First-principles data

Calculations on holes in TaGa3 (space group I4/mmm) with HSE06 with spin–orbit coupling yield a Seebeck coefficient at 600 K and a carrier concentration of 1e+18 cm⁻³ of -14 μV/K, a Seebeck coefficient at 600 K and a carrier concentration of 1e+19 cm⁻³ of -13 μV/K, a Seebeck coefficient at 600 K and a carrier concentration of 1e+20 cm⁻³ of -10 μV/K and a Seebeck coefficient at 600 K and a carrier concentration of 1e+21 cm⁻³ of 27 μV/K. With r2SCAN with spin–orbit coupling, we obtain for conduction electrons in trirutile LiNbWO6 a Seebeck coefficient at 600 K and a carrier concentration of 1e+18 cm⁻³ of -810 μV/K, a Seebeck coefficient at 600 K and a carrier concentration of 1e+19 cm⁻³ of -612 μV/K, a Seebeck coefficient at 600 K and a carrier concentration of 1e+20 cm⁻³ of -414 μV/K and a Seebeck coefficient at 600 K and a carrier concentration of 1e+21 cm⁻³ of -219 μV/K. With HSE06 with spin–orbit coupling, we obtain for p-type conduction in SrMgSi (space group Pnma) a Seebeck coefficient at 600 K and a carrier concentration of 1e+18 cm⁻³ of 68 μV/K, a Seebeck coefficient at 600 K and a carrier concentration of 1e+19 cm⁻³ of 345 μV/K, a Seebeck coefficient at 600 K and a carrier concentration of 1e+20 cm⁻³ of 195 μV/K and a Seebeck coefficient at 600 K and a carrier concentration of 1e+21 cm⁻³ of 65 μV/K. With r2SCAN with spin–orbit coupling, we obtain for electrons in BiZnInS4 (space group Imma) (remark: The undoped crystal's own electrons and holes change the coefficient by 10 μV/K or more up to 10¹⁸ per cm³ at 900 K, and the second set's often at heavier doping and lower temperature too. Those values hang on the gap, and on giving electrons and holes the same relaxation time. r2SCAN usually makes a gap too narrow. HSE06 gives these bands a gap of 1.20 eV) a Seebeck coefficient at 600 K and a carrier concentration of 1e+18 cm⁻³ of -407 μV/K, a Seebeck coefficient at 600 K and a carrier concentration of 1e+19 cm⁻³ of -217 μV/K and a Seebeck coefficient at 600 K and a carrier concentration of 1e+20 cm⁻³ of -86 μV/K. With HSE06 with spin–orbit coupling, we obtain for electrons in In2S3 (space group Imm2) a Seebeck coefficient at 600 K and a carrier concentration of 1e+18 cm⁻³ of -391 μV/K, a Seebeck coefficient at 600 K and a carrier concentration of 1e+19 cm⁻³ of -202 μV/K and a Seebeck coefficient at 600 K and a carrier concentration of 1e+20 cm⁻³ of -67 μV/K. Calculations on conduction electrons in Pd3Ga7 (space group Im-3m) with r2SCAN with spin–orbit coupling (remark: The undoped crystal's own electrons and holes change the coefficient by 10 μV/K or more up to 10²¹ per cm³ at 300 K, up to 10²¹ at 600 K and up to 10²¹ at 900 K, and the second set's often at heavier doping and lower temperature too. Those values, of which some even have their sign reversed, hang on the overlap, and on giving electrons and holes the same relaxation time. HSE06 gives these bands no gap) yield a Seebeck coefficient at 600 K and a carrier concentration of 1e+18 cm⁻³ of 3 μV/K, a Seebeck coefficient at 600 K and a carrier concentration of 1e+19 cm⁻³ of 3 μV/K, a Seebeck coefficient at 600 K and a carrier concentration of 1e+20 cm⁻³ of 3 μV/K and a Seebeck coefficient at 600 K and a carrier concentration of 1e+21 cm⁻³ of 5 μV/K. With r2SCAN with spin–orbit coupling, we obtain for holes in CoAs2 (space group P21/c) (remark: The undoped crystal's own electrons and holes change the coefficient by 10 μV/K or more up to 10¹⁸ per cm³ at 300 K, up to 10²⁰ at 600 K and up to 10²⁰ at 900 K, and the second set's often at heavier doping and lower temperature too. Those values, of which some even have their sign reversed, hang on the gap, and on giving electrons and holes the same relaxation time. r2SCAN usually makes a gap too narrow. HSE06 gives these bands a gap of 0.28 eV) a Seebeck coefficient at 600 K and a carrier concentration of 1e+18 cm⁻³ of 9 μV/K, a Seebeck coefficient at 600 K and a carrier concentration of 1e+19 cm⁻³ of 91 μV/K, a Seebeck coefficient at 600 K and a carrier concentration of 1e+20 cm⁻³ of 205 μV/K and a Seebeck coefficient at 600 K and a carrier concentration of 1e+21 cm⁻³ of 85 μV/K. With r2SCAN with spin–orbit coupling, we obtain for p-type conduction in low-cristobalite gallium phosphate (remark: The holes are so heavy that they may hop rather than move in bands, which the calculation assumes) a Seebeck coefficient at 600 K and a carrier concentration of 1e+18 cm⁻³ of 840 μV/K, a Seebeck coefficient at 600 K and a carrier concentration of 1e+19 cm⁻³ of 642 μV/K, a Seebeck coefficient at 600 K and a carrier concentration of 1e+20 cm⁻³ of 443 μV/K and a Seebeck coefficient at 600 K and a carrier concentration of 1e+21 cm⁻³ of 246 μV/K. Calculations on holes in CuAlOSe (space group P4/nmm) with HSE06 with spin–orbit coupling yield a Seebeck coefficient at 600 K and a carrier concentration of 1e+18 cm⁻³ of 66 μV/K, a Seebeck coefficient at 600 K and a carrier concentration of 1e+19 cm⁻³ of 67 μV/K, a Seebeck coefficient at 600 K and a carrier concentration of 1e+20 cm⁻³ of 76 μV/K and a Seebeck coefficient at 600 K and a carrier concentration of 1e+21 cm⁻³ of 92 μV/K. With r2SCAN with spin–orbit coupling, we obtain for p-type conduction in chalcopyrite BeSnP2 a Seebeck coefficient at 600 K and a carrier concentration of 1e+18 cm⁻³ of 590 μV/K, a Seebeck coefficient at 600 K and a carrier concentration of 1e+19 cm⁻³ of 394 μV/K, a Seebeck coefficient at 600 K and a carrier concentration of 1e+20 cm⁻³ of 213 μV/K and a Seebeck coefficient at 600 K and a carrier concentration of 1e+21 cm⁻³ of 78 μV/K. With r2SCAN with spin–orbit coupling, we obtain for conduction electrons in Lu4Hf3O12 (space group P-1) a Seebeck coefficient at 600 K and a carrier concentration of 1e+18 cm⁻³ of -693 μV/K, a Seebeck coefficient at 600 K and a carrier concentration of 1e+19 cm⁻³ of -495 μV/K, a Seebeck coefficient at 600 K and a carrier concentration of 1e+20 cm⁻³ of -298 μV/K and a Seebeck coefficient at 600 K and a carrier concentration of 1e+21 cm⁻³ of -114 μV/K. Calculations on electrons in Li2B2Se5 (space group C2/c) with r2SCAN with spin–orbit coupling yield a Seebeck coefficient at 600 K and a carrier concentration of 1e+18 cm⁻³ of -580 μV/K, a Seebeck coefficient at 600 K and a carrier concentration of 1e+19 cm⁻³ of -382 μV/K, a Seebeck coefficient at 600 K and a carrier concentration of 1e+20 cm⁻³ of -194 μV/K and a Seebeck coefficient at 600 K and a carrier concentration of 1e+21 cm⁻³ of -57 μV/K. With HSE06 with spin–orbit coupling, we obtain for holes in LaInOSe2 (space group P4/nmm) a Seebeck coefficient at 600 K and a carrier concentration of 1e+18 cm⁻³ of 575 μV/K, a Seebeck coefficient at 600 K and a carrier concentration of 1e+19 cm⁻³ of 379 μV/K, a Seebeck coefficient at 600 K and a carrier concentration of 1e+20 cm⁻³ of 200 μV/K and a Seebeck coefficient at 600 K and a carrier concentration of 1e+21 cm⁻³ of 96 μV/K. With HSE06 with spin–orbit coupling, we obtain for conduction electrons in ordered In1.5Ga0.5O3 (space group Cmc21) a Seebeck coefficient at 600 K and a carrier concentration of 1e+18 cm⁻³ of -386 μV/K, a Seebeck coefficient at 600 K and a carrier concentration of 1e+19 cm⁻³ of -198 μV/K and a Seebeck coefficient at 600 K and a carrier concentration of 1e+20 cm⁻³ of -62 μV/K. Calculations on electrons in MgHg2Se2S (space group Cmc21) with r2SCAN with spin–orbit coupling (remark: The undoped crystal's own electrons and holes change the coefficient by 10 μV/K or more up to 10¹⁸ per cm³ at 900 K, and the second set's often at heavier doping and lower temperature too. Those values hang on the gap, and on giving electrons and holes the same relaxation time. r2SCAN usually makes a gap too narrow. HSE06 gives these bands a gap of 1.21 eV) yield a Seebeck coefficient at 600 K and a carrier concentration of 1e+18 cm⁻³ of -307 μV/K, a Seebeck coefficient at 600 K and a carrier concentration of 1e+19 cm⁻³ of -136 μV/K and a Seebeck coefficient at 600 K and a carrier concentration of 1e+20 cm⁻³ of -45 μV/K. With r2SCAN with spin–orbit coupling, we obtain for holes in YZnGe (space group P63/mmc) (remark: The undoped crystal's own electrons and holes change the coefficient by 10 μV/K or more up to 10²¹ per cm³ at 300 K, up to 10²¹ at 600 K and up to 10²¹ at 900 K, and the second set's often at heavier doping and lower temperature too. Those values, of which some even have their sign reversed, hang on the overlap, and on giving electrons and holes the same relaxation time. r2SCAN can close a real gap. HSE06 gives these bands no gap) a Seebeck coefficient at 600 K and a carrier concentration of 1e+18 cm⁻³ of -13 μV/K, a Seebeck coefficient at 600 K and a carrier concentration of 1e+19 cm⁻³ of -13 μV/K and a Seebeck coefficient at 600 K and a carrier concentration of 1e+21 cm⁻³ of -13 μV/K.